Formula; Space group; Functional; Remark; Highest Γ-point phonon frequency [cm^-1]
TiCu2Al; P63/mmc; DFT-PBEsol; without LO-TO splitting; 358